Calculated properties

We ran r²SCAN with spin–orbit coupling on Hf₃NbFe₈ (R3m) and found that its magnetic anisotropy energy (MAE) is 0.038 meV per magnetic atom, its hardness parameter κ is 0.60, its theoretical (BH)_max is 202 kJ/m³ and its spin magnetisation is 1.01 T.
When Sr2CrSbO6 (C2/m) is calculated with r²SCAN with spin–orbit coupling, the magnetic anisotropy energy (MAE) is 0.0005 meV per magnetic atom.